DFT results

With DFT-HSE06, we obtain for amorphous Ge30S58.8Te11.2 (remark: a learned potential made the glass) a calculated gap without tail states of 2.542 eV.